Calculated properties

- cubic Ni3Ge (110)/cubic K2SnCl6 (110): r2SCAN+rVV10 with HSE06 band edges (remark: this method failed a lab check: a barrier's change between two metals on one substrate) electron barrier 0.00460 eV, hole barrier 3.69 eV